Simulation summary

| compound | space group | theory | distance from iron to the furthest atom in its first coordination sphere [Å] |
|---|---|---|---|
| FeAg₃F₇ | Cmmm | DFT (r2SCAN) | 1.951 |